| Crystal | Space group | Case | Theory | Remark | Result |
|---|---|---|---|---|---|
| 3C-SiC | - | diffusion of the O_C-V_C complex, q = +2 | r2SCAN | this method missed its lab check | barrier to long-range migration in 3D 5.03 eV |
| triclinic Bi2CoTe5 | P-1 | - | r2SCAN+rVV10 | - | mass density 7.37 g/cm^3; E_hull (compound itself excluded from the hull) 50 meV/atom; atomization energy per atom 3.01 eV per atom; electronic DOS g(EF) 0.27 per eV per atom |
| cubic HfZrMo4 | F-43m | - | the bands' velocities (r2SCAN, with PBEsol's spin-orbit correction) | - | plasma frequency (r2SCAN, with any SOC correction) 5.08 eV |
| monoclinic Pt5Cu | C2/m | - | r2SCAN | - | shortest Pt–Cu distance 2.70 Å; shortest Pt–Pt bond length 2.71 Å |